DFT results

r2SCAN predicts that the (100) surface of HfSbTe in Immm (3.8 Å film) has a surface electron affinity of 4.01 eV.